Q: What does r²SCAN give for iridium-193 Mössbauer spectra of LaIrAl5 (No. 123)?
A: The isomer shift against Ir metal (Ir) is 0.60 mm/s.

Task: estimate the r2SCAN+U+rVV10 shifted to the HSE06 gap result for Co(O2)F2 (No. 13).
Answer: onset of direct absorption at 1 per μm 4.47 eV, onset of direct absorption at 10 per μm 4.50 eV, direct absorption at 589 nm 0.00 per μm and efficiency of an ideal solar cell 0.5 μm thick by direct absorption 0.0 %

Task: estimate the r²SCAN result for Mg2PdAg (P4/mmm).
Answer: interband ε2 (3 eV) 5.8 and interband ε2 (5 eV) 3.6

Task: estimate the r²SCAN result for Y3Au2Si3 (No. 63).
Answer: log moment slope with log volume 0.44 and hydrostatic bulk modulus 102 GPa

Q: What does r2SCAN+rVV10 give for ordered WSe0.5S1.5 (No. 156)?
A: The lattice thermal conductivity in its best direction at 300 K by the Boltzmann equation in r2SCAN is 130.09 W/(m K).

Q: What does r²SCAN give for Ca2InAl (P4/mmm)?
A: The field gradient Vzz (Ca) is 0.01 ×10²¹ V/m², the field gradient Vzz (In) is 0.29 ×10²¹ V/m², the field gradient's asymmetry (In) is 0.00, the quadrupole coupling size (In) is 5.37 MHz, the highest NQR line (In) is 0.895 MHz and the field gradient Vzz (Al) is -0.05 ×10²¹ V/m².

Q: What does r²SCAN give for La2ScRh4Ga3 (No. 115)?
A: The reflectance (450 nm) is 50 %, the reflectance (550 nm) is 52 %, the reflectance (633 nm) is 50 % and the reflectance (650 nm) is 51 %.

Q: What does r2SCAN with HSE06 band edges give for a Mg-for-Cu substitution in Cu3PSe3S (No. 8) (Wyck. 2a, frac. coords. 0 0 0, most defect-favoring growth limit) (remark: further charges may be stable)?
A: The formation energy with Fermi level in mid gap is 1.02 eV.